{"formula": "ZrSnTe4", "sg": "No. 36", "xc": "rev-vdW-DF2", "magnetic moment per formula unit [μB]": 0.00}
{"formula": "Ir10CoNi", "sg": "I4/mmm", "xc": "PBEsol+SOC", "remark": "another spin order may be lower", "magnetic moment per formula unit [μB]": 2.00}
{"formula": "Ag8In", "sg": "No. 139", "xc": "r²SCAN", "magnetic moment per formula unit [μB]": 0.00}
{"formula": "Heusler Ni2VGa", "xc": "PBE0", "magnetic moment per formula unit [μB]": 0.27}
{"formula": "Li8Cd4InSn2SbTe16", "sg": "Pm", "xc": "r²SCAN", "magnetic moment per formula unit [μB]": 0.00}
{"formula": "VFe3", "sg": "No. 139", "xc": "r²SCAN", "remark": "doubtful; another spin order may be lower", "magnetic moment per formula unit [μB]": 5.86}
{"formula": "Pt2BiSb", "sg": "No. 187", "xc": "r2SCAN+rVV10", "magnetic moment per formula unit [μB]": 0.00}
{"formula": "Ba3NiGe2O8", "sg": "No. 164", "xc": "r2SCAN+U", "magnetic moment per formula unit [μB]": 0.00}
{"formula": "orthorhombic FeGaO3", "xc": "HSE", "magnetic moment per formula unit [μB]": 0.00}
{"formula": "CsSc13Ti6Se10S22", "sg": "P2/m", "xc": "GGA-PBEsol", "magnetic moment per formula unit [μB]": 0.00}
{"formula": "FeCuSi", "sg": "No. 194", "xc": "DFT-LDA", "remark": "not the ground state", "magnetic moment per formula unit [μB]": 0.97}
{"formula": "VFe3Si2", "sg": "P-3m1", "xc": "r²SCAN", "magnetic moment per formula unit [μB]": 0.00}
{"formula": "Ag3ZrNbS5", "sg": "No. 156", "xc": "r2SCAN+rVV10", "magnetic moment per formula unit [μB]": 0.00}
{"formula": "CaBeO2", "sg": "No. 122", "xc": "r²SCAN", "magnetic moment per formula unit [μB]": 0.00}
{"formula": "SrVMnP2", "sg": "No. 119", "xc": "GGA-PBEsol", "remark": "doubtful", "magnetic moment per formula unit [μB]": 1.41}
{"formula": "Pd6PtAl", "sg": "No. 225", "xc": "GGA-PBE", "magnetic moment per formula unit [μB]": 0.00}
{"formula": "YInSe2", "sg": "No. 194", "xc": "r²SCAN", "magnetic moment per formula unit [μB]": 0.00}
{"formula": "MnWBr4", "sg": "No. 1", "xc": "r2SCAN+U+rVV10", "magnetic moment per formula unit [μB]": 0.00}
{"formula": "Pt2TiGe", "sg": "I4/mmm", "xc": "r²SCAN", "magnetic moment per formula unit [μB]": 0.00}
{"formula": "Sc4ZrIn5", "sg": "P4/mmm", "xc": "r²SCAN", "magnetic moment per formula unit [μB]": 0.00}
{"formula": "HgZn2S3", "sg": "No. 36", "xc": "r2SCAN+rVV10", "magnetic moment per formula unit [μB]": 0.00}
{"formula": "AgO", "sg": "Fm-3m", "xc": "r²SCAN", "magnetic moment per formula unit [μB]": 0.00}
{"formula": "BaAgGe", "sg": "No. 194", "xc": "GGA-PBE", "magnetic moment per formula unit [μB]": 0.00}
{"formula": "Ag5SbSe4Br2", "sg": "No. 38", "xc": "r2SCAN+rVV10", "magnetic moment per formula unit [μB]": 0.00}